Task: estimate the PBE result for CaYAu$_2$ in No. 225.
Answer: cell volume 375.8 Å³ and number of formula units Z 4

Q: What does r2SCAN+rVV10 give for GeSbSe3 in R3m?
A: The cell volume (hexagonal axes, 15 atoms) is 370.1 Å³.

Task: estimate the mBEEF result for TiRu$_4$Si$_2$Ge in No. 47.
Answer: cell volume 103.4 Å³, number of formula units Z 1 and volume per atom 12.93 Å³

Q: What does r2SCAN+rVV10 give for Ga$_3$AlAs$_2$Sb$_2$ in No. 25?
A: The cell volume is 204.2 Å³ and the number of atoms in the cell is 8.

Task: estimate the r2SCAN result for Sc2Y2GaN5 in R-3m.
Answer: cell volume (hexagonal axes) 367.8 Å³ and number of atoms in the cell 30

Task: estimate the rVV10 result for TaW$_3$S$_4$Se$_4$ in No. 44.
Answer: cell volume 489.6 Å³ and number of formula units Z 2

Q: What does MS0 give for CoCuAl4 in R-3m?
A: The cell volume (hexagonal axes, 18 atoms) is 274.1 Å³ and the volume per atom is 15.23 Å³.

Task: estimate the r2SCAN result for Zr in Fm-3m.
Answer: cell volume 93.32 Å³, number of atoms in the cell 4 and volume per atom 23.33 Å³